crystal; space group; case; theory; remark; result; expt.
MgHfZn4; P6/mmm; -; DFT (r2SCAN); -; "unscreened intraband plasma energy 5.60 eV; minimum Drude plasma frequency over polarization directions 5.43 eV; lowest-energy plasmon 14.10 eV; solar absorptance at zero transmittance 44 %; daylight transmission at 10 nm thickness 22 %; energy width ΔE of the hyperbolic window 0.00 eV"; -
H-phase Ti2AlC; -; at 300 K; DFT (r2SCAN); "metallic, and in good metals electrons carry most of the heat; the lattice part leaves out scattering by electrons, so may be too high"; "electronic thermal conductivity κe at room temperature estimated using the Wiedemann-Franz law 65 W/mK; lattice thermal conductivity (kL) 30 W/mK; lattice thermal conductivity without isotope scattering 33 W/mK; lattice thermal conductivity of a polycrystal with 100 nm grains 18 W/mK; lattice contribution to the thermal diffusivity 13 mm²/s; CV 2.33 MJ/(m³ K); heat-capacity-weighted anharmonic phonon linewidth as a percentage of frequency 0.43"; thermal conductivity = 33 W/(m K) (298 K)
Ag2Al2TeSe3; C2, #5; point defect Fe_Al; DD-RSH-CAM; -; "acceptor ionization energy (0/-1) 0.87 eV; Ec − ε(0/-1) 1.84 eV"; -
Ba2Zn3As2O2; I4/mmm, #139; -; DFT (r2SCAN); -; energy separation ΔE to the next valence band 0.00 eV; -
titanium sesquioxide; Immm, #71; (101) facet, outermost layer Ti, subsurface O, from the bulk band edges; r2SCAN+U; -; CBM depth below vacuum 2.0 eV; -
CaHfZn17; R3m; -; DFT (r2SCAN); -; "wavelength of the reflectance dip 600 nm; reflectance R(λ_dip) 60 %"; -
Na3Sn4Cl12; Im-3, #204; -; r2SCAN+rVV10; -; "imaginary dielectric function ε2 (interband only) at 3 eV 1.3; imaginary dielectric function ε2 (interband only) at 5 eV 1.5"; -
scheelite zirconium germanate; -; point defect Sn_Ge, 1 in 4; DFT (LDA); doubtful: it includes the strain energy of another functional's geometry; substitution energy 0.4 eV; -
Zn3Al2Te6; R3, #146; -; r2SCAN+rVV10; -; "shear modulus μ 21.8 GPa; modulus of elasticity in tension 55.1 GPa; Poisson ratio 0.26; density 5.15 g/cm³; hydrostatic bulk modulus 38.8 GPa; universal elastic anisotropy index 0.26"; -
Ga3NAs2; P3m1, #156; +1.2% biaxial strain in the (10-10) plane; DFT (r2SCAN); -; softest optical mode frequency at q = 0 (negative if unstable) 59.38 cm-1; -
Ce4NbO10; R-3m, #166; -; r2SCAN+U; -; degree of transport spin polarisation 100 %; -
HfZr6Bi2; P-62m, #189; -; DFT (r2SCAN); -; "minimum Hf–Zr interatomic distance 2.78 Å; minimum Zr–Bi interatomic distance 3.02 Å"; -
WRh; Pmma, #51; +2.4% biaxial strain in the (010) plane, other dimensions held; r2SCAN+SOC; -; "electronic DOS in a window of about ±0.2 eV centered on the Fermi energy 0.758 states/eV per atom; average band velocity magnitude at EF 4.884 10⁵ m/s; E_strain 37.67 meV atom⁻¹; direction-averaged in-plane stress σip (positive for tension) 16.10 GPa"; -
ordered K0.5Na0.5O3; P-1, #2; -; DFT (r2SCAN); -; mh* along [1−10] 1.2 m_0; -
Zn2VN3; Cmc21, #36; point defect Ni_Zn, in equilibrium with the phases into which the crystal would decompose; r2SCAN with HSE06 band edges; further charges may be stable; "E_f(q = +2, EF = E_VBM) 1.97 eV; E_f(q = +1, EF = E_VBM) 1.47 eV; E_f(q = 0, EF = E_VBM) 2.43 eV; E_f(q = -1, EF = E_VBM) 4.50 eV; E_f(q = -2, EF = E_VBM) 7.10 eV"; -
Nb2RhPt; I4/mmm, #139; -; DFT (r2SCAN); -; "shear modulus μ 99.2 GPa; modulus of elasticity in tension 262 GPa; Poisson ratio 0.32; density 12.7 g/cm³; hydrostatic bulk modulus 243 GPa; universal elastic anisotropy index 2.0"; -
ScTi3Ga4; Pmma, #51; -; DFT (r2SCAN); -; "distance between nearest gallium atoms 2.78 Å; minimum Ti–Ga interatomic distance 2.78 Å; minimum Sc–Ga interatomic distance 2.86 Å"; -
InAl4PSb4; I-4, #82; (100) facet, 4.8 Å film; HSE12; doubtful; VBM depth below vacuum 5.2 eV; -
Cu3AsS4(010) deposited on hexagonal ZnS(10-10) [4H polytype]; -; -; r2SCAN+rVV10 with HSE06 band edges; -; "valence band lineup (Cu3AsS4 measured from ZnS) 0.96 eV; conduction band lineup (Cu3AsS4 measured from ZnS) -1.51 eV"; -
NaYS2; R-3m; holes; HSE06 + spin-orbit coupling; -; "Seebeck coefficient (1e+18 cm⁻³ doping, 900 K) 768 μV K⁻¹; Seebeck coefficient (1e+19 cm⁻³ doping, 900 K) 570 μV K⁻¹; Seebeck coefficient (1e+20 cm⁻³ doping, 900 K) 374 μV K⁻¹; Seebeck coefficient (1e+21 cm⁻³ doping, 900 K) 188 μV K⁻¹"; -
non-crystalline SiO2-Li2O-P2O5-MgO (12 mol% Li2O, 7.8 mol% P2O5 and 6 mol% MgO, balance SiO2); -; -; r2SCAN+rVV10; a learned potential made the glass; "density 2.368 g/cm³; modulus of elasticity in tension 62.712 GPa; average cation coordination number 3.941; mean bond length 1.695 Å; ΔE_form -2.815 eV atom⁻¹"; -
CrCo3; Pmmm, #47; -; MACE-MPA-0 (machine-learned potential); -; volume per atom 11 Å3/atom; -
CaSc2Cu3; P4/mmm, #123; -; DFT (r2SCAN); -; ρλ figure of merit along the worst transport axis 24.1 ×10⁻¹⁶ Ω m²; -
CsS3; P-1; electrons; r2SCAN + spin-orbit coupling; -; "Seebeck coefficient (1e+18 cm⁻³ doping, 900 K) -726 μV K⁻¹; Seebeck coefficient (1e+19 cm⁻³ doping, 900 K) -528 μV K⁻¹; Seebeck coefficient (1e+20 cm⁻³ doping, 900 K) -331 μV K⁻¹; Seebeck coefficient (1e+21 cm⁻³ doping, 900 K) -149 μV K⁻¹"; -
La2Cu2Tc3O10; P21/c; -; r2SCAN+U; -; volume per atom 13 Å3/atom; -
Ni13Ir8B8; Fm-3m, #225; -; DFT (r2SCAN); -; total magnetic moment per atom 0.2 μ_B/atom; -
LaCoAsO6; C2, #5; -; r2SCAN+U; -; site-resolved magnetic moment (Co) 0.91 Bohr magnetons; -
YAgTe2; P-421m, #113; -; DFT (r2SCAN); -; electronic contribution to the dielectric constant from r2SCAN 9.74; -
RbPtGe2; Cmcm; -; DFT (r2SCAN); -; "unscreened intraband plasma energy 3.78 eV; minimum Drude plasma frequency over polarization directions 1.97 eV; lowest-energy plasmon 11.90 eV; solar absorptance at zero transmittance 53 %; daylight transmission at 10 nm thickness 38 %; energy width ΔE of the hyperbolic window 0.00 eV"; -
zincblende zinc(II) sulfide; F-43m, #216; Ag_Zn-Na_Zn; hybrid DFT (HSE06); -; "pairing energy ((Ag_Zn–Na_Zn)^{0} from Ag_Zn^{+1} + Na_Zn^{-1}, > 0 is attractive) 0.96 eV; pairing energy ((Ag_Zn–Na_Zn)^{-1} from Ag_Zn^{0} + Na_Zn^{-1}, > 0 is attractive) 0.18 eV; pairing energy ((Ag_Zn–Na_Zn)^{-2} from Ag_Zn^{-1} + Na_Zn^{-1}, > 0 is attractive) -0.49 eV"; -
YMnScGaO6; P31m, #157; -; r2SCAN, by a search for non-collinear orders; -; net magnetisation with non-collinear spins allowed 0.00 μB per formula unit; -
alpha-PbO2-type GeO2; Pbcn; start: r²SCAN, carriers: holes; G0W0@r2SCAN, with spin-orbit coupling where it matters, at 300 K; -; G0W0 hole density-of-states effective mass 3.91 m_0; -